Computed values

formula, symmetry, functional, result
Er2CdS4, Fd-3m, vdW-DF2, unit cell volume (56 atoms) 1495 Å³
C10H8N2, "P2_1/c, No. 14", LDA, unit cell volume 368.5 Å³; number of formula units Z 2; volume per atom 9.212 Å³
V4CrNi, "P4/mmm, No. 123", HSE06, unit cell volume (6 atoms) 73.42 Å³
Sr4Cu4SOSe2F4, "I4mm, No. 107", r2SCAN, unit cell volume 538.3 Å³; number of atoms in the cell 32